With DFT (r2SCAN), we obtain for Cu3VO4 (space group C2/c) a Fröhlich coupling constant for electrons of 0.94, a large-polaron binding energy Ep (electrons) of 34.3 meV, a hole Fröhlich coupling constant α of 0.97, a large hole polaron binding energy of 35.3 meV and a phonon-renormalized hole mass (Fröhlich polaron) of 1.689 m₀.